Calculated properties

crystal	space group	functional	result
Ca3CoMnO6	C2/c	r²SCAN+U shifted to the HSE06 gap	direct-transition absorption onset at α = 1 × 10⁴ cm⁻¹ 3.87 eV; theoretical absorption onset relative to the band gap 0.34 eV; direct-transition absorption onset at α = 10 × 10⁴ cm⁻¹ 4.03 eV; linear absorption coefficient (direct transitions, 589 nm) 0.00 per μm; ideal solar cell efficiency for a 0.5 μm thick absorber with direct absorption only 0.3 %
Rb₂Cd(CO₃)₂	R3̄m	HSE	theoretical band gap 4.67 eV
SrRh₂(SeO₃)₄	P2/m	r²SCAN	average QTAIM atomic volume of Sr 17.1 Å^3; average QTAIM atomic volume of Rh 12.0 Å^3; average QTAIM atomic volume of Se 14.3 Å^3; average QTAIM atomic volume of O 13.8 Å^3
Ba₂SrMgSi₂O₈	P3̄m1	r²SCAN	theoretical E_g^dir 5.59 eV